First-principles data

HSE06 run on SmInS3 (Pmc2_1) (remark: 4f levels left out) finished: calculated minimum vertical gap between the valence and conduction bands = 2.37 eV, calculated band gap with SOC = 2.20 eV